Simulation summary

Li4Pt3Si (R32), (10-11) surface by r2SCAN meta-GGA → work function 3.15 eV
CrI3, Mn substituting for Cr in a sheet, 1 in 8 by mBEEF → work function 6.04 eV